DFT results

B₂O₃ (boron trioxide) (Cm, no. 8) | HSE06 | total magnetic moment 0.00 μB/formula unit
K2 Pd1 S1 (P3₁21, no. 152) | HSE06 | total magnetic moment 0.00 μB/formula unit